Crystal & Symmetry & Method & Remark & Result \\
\hline
WRu8 & I4/mmm & r2SCAN+rVV10 & - & unit cell volume 246.8 Å³; number of atoms in the cell 18 \\
PtAgLiF$_{6}$ & P-31c, #163 & r²SCAN & - & cell volume 245.7 Å³; number of formula units Z 2; volume per atom 13.65 Å³ \\
Al$_{4}$InAuY & P4/mmm, #123 & PBEsol & - & unit cell volume 137.0 Å³; number of atoms in the cell 7 \\
HfZrGeSnO$_{8}$ & I-4, #82 & PBE & - & cell volume 270.9 Å³; number of formula units Z 2 \\
YRhNiB2C & I-4m2 & N12 & - & unit cell volume (12 atoms) 134.9 Å³ \\
zinc-blende NiO & - & AM05 & - & volume of the unit cell (Z = 4) 85.68 Å³ \\
SnGeSi & Cm & PET-OMat-S (machine-learned potential) & - & volume of the conventional unit cell (12 atoms) 316.2 Å³; volume per atom 26.35 Å³ \\
Ga$_{3}$Li & Pm-3m, #221 & PBE & - & unit cell volume (Z = 1) 68.12 Å³ \\
AlAuMn$_{2}$ & F-43m, #216 & r²SCAN & - & unit cell volume 244.0 Å³; number of atoms in the cell 16 \\
TiF$_{3}$ & C2/c, #15 & r2SCAN+U & - & unit cell volume (16 atoms) 223.2 Å³; volume per atom 13.95 Å³ \\
Na$_{3}$EuC$_{3}$O$_{9}$ & Ama2, #40 & r²SCAN & - & unit-cell volume 781.4 Å³; number of atoms in the cell 64 \\
Al2SnS & I-42d & LAK & - & unit cell volume 412.1 Å³; number of formula units Z 4; volume per atom 25.75 Å³ \\
Al$_{3}$PtNi$_{2}$ & P-3m1, #164 & r²SCAN & - & conventional cell volume 76.14 Å³; number of atoms in the cell 6 \\
AlZnAsTe & R3m, #160 & LDA & - & unit-cell volume (hexagonal axes, 12 atoms) 296.3 Å³ \\
CsPdO6Br & P312 & LDA & - & unit cell volume 140.5 Å³; number of formula units Z 1; volume per atom 15.61 Å³ \\
PbGe3Se6 & Pm & rev-vdW-DF2 & doubtful: it relaxed to a cell whose proportions differ from the given one's by over 8% & unit cell volume 239.3 Å³; number of formula units Z 1; volume per atom 23.93 Å³ \\
CdBe$_{3}$Te$_{4}$ & Cm, #8 & r²SCAN & - & unit-cell volume (Z = 2) 410.9 Å³; volume per atom 25.68 Å³ \\
SnSi$_{4}$C$_{3}$Ge$_{2}$ & P3m1, #156 & PBEsol & - & unit cell volume 152.5 Å³; number of formula units Z 1 \\
Ga$_{2}$Mg$_{3}$Y & Immm, #71 & r²SCAN & - & volume of the unit cell 521.8 Å³; number of formula units Z 4 \\
KTeO$_{3}$ & Fm-3m, #225 & r2SCAN+rVV10 & - & conventional cell volume (Z = 8) 538.0 Å³; volume per atom 13.45 Å³ \\
MnNiCuSe$_{4}$ & Imma, #74 & r²SCAN & - & cell volume V 540.4 Å³; number of atoms in the cell 28; volume per atom 19.30 Å³ \\
rock-salt SrO & - & r²SCAN & - & volume of the unit cell 137.4 Å³; number of formula units Z 4; volume per atom 17.17 Å³ \\
Ni$_{2}$Co$_{3}$La & Cmmm, #65 & r²SCAN & - & cell volume 173.3 Å³; number of formula units Z 2; volume per atom 14.44 Å³ \\
Ga$_{2}$Co$_{4}$MoZr & P4/mmm, #123 & r²SCAN & - & cell volume (Z = 1) 105.3 Å³ \\
PbCd$_{5}$S$_{6}$ & C2/m, #12 & r²SCAN & - & unit-cell volume 510.4 Å³; number of formula units Z 2 \\
SnIn$_{2}$Au$_{2}$Pd$_{3}$ & R3m, #160 & PET-OMAD-S (machine-learned potential) & - & unit-cell volume (hexagonal axes, 24 atoms) 447.7 Å³ \\
GaAu$_{2}$ & Pnma, #62 & PBEsol & - & unit cell volume (12 atoms) 201.1 Å³; volume per atom 16.76 Å³ \\
CoMg$_{30}$SrO$_{32}$ & P4/mmm, #123 & r2SCAN+U & - & volume of the conventional unit cell (64 atoms) 613.8 Å³ \\
NbZr$_{2}$Si$_{2}$ & P4/mbm, #127 & PBEsol & - & volume of the conventional unit cell 173.3 Å³; number of atoms in the cell 10 \\
AsP$_{3}$ & Pm, #6 & vdW-DF3-opt2 & - & volume of the conventional unit cell (Z = 1) 81.72 Å³ \\
Ge & P4$_{3}$2$_{1}$2, #96 & r²SCAN & - & unit cell volume 251.6 Å³; number of atoms in the cell 12 \\
HgSrBaAs$_{2}$ & P3m1, #156 & PET-MAD-S 1.6 (machine-learned potential) & - & unit cell volume 154.2 Å³; number of formula units Z 1 \\